La3ThO (Pm-3m), no spin; DFT (r2SCAN); E_form -1.2 eV/atom